{"formula": "tetragonal Ca2Pd4SnGe3", "sg": "#115", "xc": "r2SCAN", "ρ × λ (worst axis) [×10⁻¹⁶ Ω m²]": 48.9}